La2TiO5 (Pnma)
functional: r2SCAN+U+rVV10
net magnetic moment: 0.00 μB/atom

TlAg3TiTe4 (P-43m)
functional: r2SCAN+rVV10
mean electron effective mass: 2.00 m_e

Sc3RhAl3Ge2 (P-62m)
functional: r²SCAN
formation energy: -0.93 eV/atom

Ag3CuPd3O8 (C2/m)
functional: r2SCAN+U
largest spin moment within a sphere: 0.69 μB

HgNiO2 (R-3m), temperature: 300, mass of: Hg, mass: 63.5
functional: Boltzmann equation in PET-OMat, on a structure that the potential relaxed and DFT didn't, with Hg's mass set to 63.5
share of the lattice thermal conductivity that is tunnelling between modes at 300 K by the Boltzmann equation in a learned potential, with one element's mass changed: 0.89 %
share of the heat-carrying phonons' scattering that is by four-phonon collisions at 300 K by the Boltzmann equation in a learned potential, with one element's mass changed: 5.1 %
free path beyond which half of the heat is carried at 300 K by the Boltzmann equation in a learned potential, with one element's mass changed: 47.2 nm
lattice thermal conductivity along a at 300 K by the Boltzmann equation in a learned potential, with one element's mass changed: 15.37 W/(m K)
lattice thermal conductivity along b at 300 K by the Boltzmann equation in a learned potential, with one element's mass changed: 15.37 W/(m K)
lattice thermal conductivity along c at 300 K by the Boltzmann equation in a learned potential, with one element's mass changed: 30.01 W/(m K)

AgCuCdSiTe4 (I-4), +2% biaxial strain in the (110) plane, other dimensions held
functional: CAM-B3LYP+SOC
calculated smallest direct gap: 3.109 eV
energy relative to the unstrained cell: 7.716 meV/atom
mean in-plane stress, positive in tension: 1.941 GPa

Ti5Ru6In (Immm)
functional: r²SCAN
plasma frequency: 3.45 eV
rms Fermi velocity: 5.18 ×10⁵ m/s
resistivity times mean free path: 23.0 ×10⁻¹⁶ Ω m²
lowest plasma frequency: 3.22 eV
highest plasma frequency: 3.73 eV
resistivity times mean free path along best axis: 20.0 ×10⁻¹⁶ Ω m²

Ra2NiCl6 (Fm-3m)
functional: r2SCAN+U+rVV10
field gradient's asymmetry (Cl): 0.00
quadrupole coupling size (Cl): 6.07 MHz
highest NQR line (Cl): 3.03 MHz

europium(II) tetraborate (Pmn21)
functional: r2SCAN+U
Curie temperature: 0.88 K
exchange stiffness: 0.01 pJ/m

CsAlP2TeS6 (C2)
functional: r2SCAN+rVV10
quadrupole coupling size (Al): 2.18 MHz
highest NQR line (Al): 0.628 MHz
field gradient Vzz (P): 0.32 ×10²¹ V/m²
field gradient's asymmetry (P): 0.99
field gradient Vzz (Te): -83.3 ×10²¹ V/m²
field gradient's asymmetry (Te): 0.29

amorphous Al2O3, Fe on Al's site, mean over sites
functional: HSE
remark: this method missed its lab check; a learned potential made the glass
vertical level above valence band (charge -2 to -1): 3.85 eV
vertical level below conduction band (charge -2 to -1): 1.65 eV

Mg2GaPN4 (Pmn21), temperature: 300 K
functional: r²SCAN
lattice thermal conductivity within one 100 nm grain (a): 19 W/(m K)
lattice thermal conductivity within one 100 nm grain (b): 11 W/(m K)
lattice thermal conductivity within one 100 nm grain (c): 17 W/(m K)

rubidium tetrachloromanganate(II) (I4/mmm)
functional: r2SCAN+U+rVV10
electron mass (in the ab plane): 3.8 m_e
electron mass (along c): 43 m_e

Co4PtNi3 (R3m)
functional: GGA-PBEsol
formation energy: 0.05 eV/atom

La3Pd2Ga9 (Immm)
functional: r²SCAN
resistivity times mean free path along worst axis: 39.1 ×10⁻¹⁶ Ω m²

Na4PaU3N8 (R-3m)
functional: r²SCAN
electrons per atom (filled shells, Pa 6d): 1.9
band centre from the valence band top (filled shells, Pa 6d): -3.67 eV
electrons per atom (filled shells, Pa 5f): 1.5
band centre from the valence band top (filled shells, Pa 5f): -2.43 eV
electrons per atom (filled shells, U 6d): 1.8
band centre from the valence band top (filled shells, U 6d): -3.64 eV